Calculated properties

SrPtSb in P-6m2 | r2SCAN+rVV10 | mean linear CTE at 300 K 12.2 10⁻⁶/K | α_L (full QHA, 300 K) 13.0 10⁻⁶/K | electronic part of the thermal expansion 0.2 10⁻⁶/K | Grüneisen parameter γ at 300 K 1.40 | (∂P/∂T)_V at 300 K 2.2 MPa/K | relative volume increase due to zero-point motion 0.28 % of volume
cristobalite-type boron arsenate | DFT (r2SCAN) | mean linear CTE at 300 K 5.2 10⁻⁶/K | mean coefficient of linear thermal expansion from 300 to 1000 K 7.4 10⁻⁶/K | α_L (full QHA, 300 K) 5.2 10⁻⁶/K | Grüneisen parameter γ at 300 K 0.40 | (∂P/∂T)_V at 300 K 0.84 MPa/K | relative volume increase due to zero-point motion 1.05 % of volume